Simulation summary

AgReO4 (#88) / DFT (r2SCAN) / density 7.13 g/cm^3 / energy relative to competing phases -147 meV atom⁻¹ / cohesion energy 5.04 eV atom⁻¹; vs observed: density = 7.05 g/cm³ (298 K)